First-principles data

compound; space group; theory; result; lab value
RhFe₃YAs₁₂; P2₁/m; Boltzmann equation in r²SCAN; "proportion of κL due to wave-like phonon tunnelling at room temperature (Boltzmann equation, r2SCAN) 19.01 %; max/min LTC anisotropy at room temperature (DFT-r2SCAN + BTE) 1.14; smallest principal value of the lattice thermal conductivity tensor at room temperature from the Boltzmann transport equation with r²SCAN 1.72 W m-1 K-1; r2SCAN Boltzmann-equation mean phonon linewidth relative to frequency at room temperature 1.60 %; directionally averaged lattice contribution to the thermal conductivity at room temperature (DFT, r2SCAN) 1.86 W m-1 K-1"; -
MgCu₂GeTeSe₃; Cm; Boltzmann equation in r²SCAN; "proportion of κL due to wave-like phonon tunnelling at room temperature (Boltzmann equation, r2SCAN) 2.39 %; max/min LTC anisotropy at room temperature (DFT-r2SCAN + BTE) 1.20; smallest principal value of the lattice thermal conductivity tensor at room temperature from the Boltzmann transport equation with r²SCAN 3.97 W m-1 K-1; mean phonon Γ/ω (r2SCAN, 300 K) 2.2 %; average κL at room temperature (BTE, r2SCAN) 4.38 W m-1 K-1"; -
Al₂MgSiP₄; Pmn2₁; Boltzmann equation in r²SCAN+rVV10; "proportion of κL due to wave-like phonon tunnelling at room temperature (Boltzmann equation, r2SCAN) 0.50 %; max/min LTC anisotropy at room temperature (DFT-r2SCAN + BTE) 1.02; smallest principal value of the lattice thermal conductivity tensor at room temperature from the Boltzmann transport equation with r²SCAN 34.04 W m-1 K-1; r2SCAN Boltzmann-equation mean phonon linewidth relative to frequency at room temperature 0.46 %; average lattice thermal conductivity at room temperature (r2SCAN+rVV10) 34.5 W m-1 K-1"; -
MnAl2O4 spinel; Fd-3m; Boltzmann equation in r²SCAN; "proportion of κL due to wave-like phonon tunnelling at room temperature (Boltzmann equation, r2SCAN) 4.00 %; mean phonon Γ/ω (r2SCAN, 300 K) 1.1 %"; -
CaAs₂O₆; C2/c; Boltzmann equation in r²SCAN; "proportion of κL due to wave-like phonon tunnelling at room temperature (Boltzmann equation, r2SCAN) 17.41 %; max/min LTC anisotropy at room temperature (DFT-r2SCAN + BTE) 2.27; smallest principal value of the lattice thermal conductivity tensor at room temperature calculated with the r²SCAN functional 1.60 W m-1 K-1; r2SCAN Boltzmann-equation mean phonon linewidth relative to frequency at room temperature 3.31 %; average κL at room temperature (BTE, r2SCAN) 2.28 W m-1 K-1"; -
gamma-orthorhombic boron; -; Boltzmann equation in r²SCAN; "proportion of κL due to wave-like phonon tunnelling at room temperature (Boltzmann equation, r2SCAN) 1.31 %; max/min LTC anisotropy at room temperature (DFT-r2SCAN + BTE) 2.22; smallest principal value of the lattice thermal conductivity tensor at room temperature from the Boltzmann transport equation with r²SCAN 27.88 W m-1 K-1; mean phonon Γ/ω (r2SCAN, 300 K) 0.6 %; directionally averaged lattice contribution to the thermal conductivity at room temperature (DFT, r2SCAN) 42.98 W m-1 K-1"; B (phase not stated): thermal conductivity 27.1 W/(m K) (298 K)